{"formula": "tetragonal Ca₄Pt", "sg": "I4₁/amd", "xc": "r2SCAN meta-GGA", "interband part of Im ε(ω) at a photon energy of 3 eV": 2.0, "interband part of Im ε(ω) at a photon energy of 5 eV": 3.0}
{"formula": "Ca2Si3O8", "sg": "C2/m", "xc": "HSE06 hybrid DFT", "theoretical E_gap [eV]": 6.3}
{"formula": "Hg2GeSiP4", "sg": "I-4", "case": "at 600 K", "xc": "r2SCAN meta-GGA", "lattice contribution to the thermal conductivity parallel to a [W/(m·K)]": 1.2, "κL,b [W/(m·K)]": 1.2, "κL,c [W/(m·K)]": 1.1}
{"formula": "trigonal CdAm₆Si₂S₁₄", "sg": "P3", "xc": "r2SCAN meta-GGA", "DOS at the Fermi level (SOC included) [per eV per atom]": 0.75}